Calculated properties

r²SCAN run on hexagonal CuSr2LiAs2 (P-6m2) finished: E above hull = 15 meV atom⁻¹, cohesive energy E_c = 3.53 eV/atom, crystal density = 4.78 g/cc